First-principles data

BaCuN (space group C2/c)
functional: r2SCAN+rVV10
unit cell volume (36 atoms): 730.4 Å³